DFT results

La2Pt4Zn3Ga (P-4m2); r²SCAN; number of 3d electrons per zinc atom in filled states: 9.9; zinc 3d band centre (filled states only, Fermi level at zero): -7.42 eV; number of 4s electrons per gallium atom in filled states: 1.3; gallium 4s band centre (filled states only, Fermi level at zero): -6.67 eV; number of 4p electrons per gallium atom in filled states: 2.3; gallium 4p band centre (filled states only, Fermi level at zero): -3.41 eV